Ba2ZrTe2S2 (space group I4/mmm) (T/K = 300) was studied in r²SCAN+rVV10, where its median speed (heat carriers along the best direction) equals 1.9 km/s and its median lifetime (heat carriers along the best direction) equals 5.9 ps.
Within r2SCAN, Rb2LiPO4 (space group Cmc21) (T/K = 300) is found to have a median speed (heat carriers along the best direction) of 1.8 km/s and a median lifetime (heat carriers along the best direction) of 3.4 ps.
Within r²SCAN+rVV10, PdSiSe3 (space group C2/m) (T/K = 300) is found to have a median speed (heat carriers along the best direction) of 2.2 km/s and a median lifetime (heat carriers along the best direction) of 17 ps.
Within r2SCAN, La4O4S3 (space group Amm2) (at 300 K) is found to have a median speed (heat carriers along the best direction) of 1.9 km/s and a median lifetime (heat carriers along the best direction) of 9.7 ps.